r²SCAN run on YIr3B2 (P6/mmm) finished: rms vibrational amplitude of yttrium along a single axis at T = 298 K = 0.082 Å, rms vibrational amplitude of iridium along a single axis at T = 298 K = 0.072 Å, rms vibrational amplitude of boron along a single axis at T = 298 K = 0.085 Å
r²SCAN run on Hf3TiZn4 (P4/mmm) finished: plasma energy ħω_p = 2.10 eV, rms electron group velocity at E_F = 3.51 ×10⁵ m/s, ρ_0λ product = 41.7 ×10⁻¹⁶ Ω m², lowest plasma frequency ω_p = 1.92 eV, maximum plasma frequency = 2.19 eV, resistivity scaling figure of merit ρλ for the best axis = 39.7 ×10⁻¹⁶ Ω m²
r²SCAN run on Hf6AuBi2 (P-62m) finished: total DOS at the Fermi energy calculated with SOC = 0.55 per eV per atom
r²SCAN run on YBi12O20 (I23), (110)-oriented surface, outermost layer Bi, subsurface 2 O finished: surface energy = 0.42 J m⁻²
r²SCAN run on YIrGe2 (Immm) finished: mean Y on-site force constant = 104 N/m, mean Ir on-site force constant = 216 N/m, mean Ge on-site force constant = 157 N/m
PBEsol+SOC run on dicopper antimonide (Cu2Sb) (P4/nmm) finished: Drude plasma energy = 6.4 eV, rms Fermi velocity √⟨v_F²⟩ = 0.92 ×10⁶ m/s, logarithmic average phonon frequency ω_log = 12 meV, Allen–Dynes root-mean-square phonon frequency ω_2 = 14 meV, λ⟨ω²⟩ = 60 meV², energy below which phonons contribute 50% of the EPC constant λ = 12 meV
r2SCAN+U run on CaMg14CrO16 (Pmmm) finished: effective density of states for holes at T = 300 K = 3e+20 cm^-3, valence-band separation E_v1 − E_v2 within the VBM spin channel = 1.54 eV
r²SCAN run on HfGe–diamond(100) interface finished: specific interface energy γ_i = 2.57 J m⁻²
r²SCAN run on Ba2SrO3 (Immm) finished: highest infrared-active longitudinal optical mode frequency = 433 1/cm
r2SCAN+rVV10 run on Ta(100) on Bi12SiO20(100), lattice match 3 (remark: this method failed a lab check: work of separation) finished: interface separation energy = 3.79 J m⁻²
r²SCAN run on CaErIr2 (P4/mmm), (001) surface finished: surface energy = 1.54 J m⁻²
r²SCAN run on RhPt3Al (Cmcm) finished: average net Bader charge per Rh atom = -0.27 e, average net Bader charge per Pt atom = -0.63 e, average net Bader charge per Al atom = 2.17 e
PET-MAD-S 1.6 (machine-learned potential) run on GaAl3N3P (Cm), -3% biaxial strain in the (010) plane (remark: without LO-TO splitting) finished: highest phonon wavenumber at q = 0 (without LO–TO splitting) = 698 1/cm
the study of doping limits (r2SCAN, against HSE06's band edges) run on KTbGeS4 (P21) finished: n-type pinning energy below the CBM = 0.98 eV
r²SCAN run on ScSe2 (C2/m) (remark: without LO-TO splitting) finished: highest phonon wavenumber at q = 0 (without LO–TO splitting) = 294 1/cm
r²SCAN run on TiV2NbO8 (P2/m), at 5 GPa finished: V/N = 10.4 Å³/atom
r²SCAN run on Gd2BiO2 (I4/mmm), +1% uniaxial strain along [001], other dimensions held finished: lowest zone-center optical phonon frequency (negative if imaginary) = 52.55 1/cm
r²SCAN run on CsSb(PO4)2 (R-3) finished: ΔE_hull = 0.0 meV atom⁻¹, energy of cohesion = 4.92 eV/atom, crystallographic density D_x = 3.92 g/cm³, energy of formation including the spin-orbit interaction = -2.185 eV/atom
r²SCAN run on Y3Au4Al2 (C2/m) finished: density of electronic states at ε_F = 0.46 per eV per atom
r2SCAN+rVV10 run on C22H18 (P-1) finished: average net Bader charge per C atom = -0.03 e, average net Bader charge per H atom = 0.03 e
r²SCAN run on Ti3MoZn2 (P4/mmm) finished: V/N = 15.6 Å³/atom
r²SCAN run on Bi2MnS4 (C2/m) finished: first-order pressure coefficient of the electronic gap = -64.0 meV/GPa, calculated band gap volume deformation potential = 2.01 eV, volume scaling exponent of the magnetic moment = 0.07, B = 31.4 GPa
r²SCAN run on Pt12Ga3Sn (P4/mmm) finished: shear modulus = 83.5 GPa, Young's modulus E = 224 GPa, negative ratio of transverse to axial strain = 0.34, crystallographic density D_x = 18.1 g/cm³, B = 235 GPa, universal anisotropy index A^U = 0.12
r²SCAN run on YAg(CO3)2 (C2/c), (001) surface, ending in O over O and CO finished: perpendicular relaxation of the outermost oxygen atoms away from the slab's central plane = -0.32 Å
r²SCAN run on La2WO6 (P212121), 300 K finished: ω at 50% κ_ph accumulation = 41 1/cm, ω at 90% κ_ph accumulation = 102 1/cm
HSE06+SOC run on ordered Sr2.5Ca0.5AlO4F (Fmm2), n-type conduction finished: Seebeck coefficient α for a doping density of 1e+18/cm³ at 900 K = -521 uV/K, Seebeck coefficient α for a doping density of 1e+19/cm³ at 900 K = -325 uV/K, Seebeck coefficient α for a doping density of 1e+20/cm³ at 900 K = -147 uV/K
DFT-LDA run on ordered GaSbSe1.5Te1.5 (P2/m) finished: ΔH_f = -0.20 eV/atom
r²SCAN run on GeV4Se4S4 (F-43m) finished: ΔH_f = -0.96 eV/atom
HSE06+BSE run on yavapaiite-type BaHfP2O8 finished: exciton binding energy (lowest direct state) = 1.358 eV, photon energy of the first optically allowed exciton resonance = 5.705 eV, refractive index at 589 nm including excitonic effects = 1.778
r²SCAN run on TiVPd (P4/nmm) finished: density of electronic states at ε_F = 0.84 per eV per atom
r²SCAN run on Ti2Pd4Cu3 (C2/m) finished: plasma energy ħω_p = 3.34 eV, rms electron group velocity at E_F = 3.23 ×10⁵ m/s, ρ_0λ product = 15.2 ×10⁻¹⁶ Ω m², lowest plasma frequency ω_p = 2.80 eV, maximum plasma frequency = 3.64 eV, resistivity scaling figure of merit ρλ for the best axis = 12.6 ×10⁻¹⁶ Ω m²
r²SCAN run on La2PdPtAu (P21/m) finished: imaginary dielectric function ε_2 (interband only) at 3 eV = 12, imaginary dielectric function ε_2 (interband only) at 5 eV = 8.0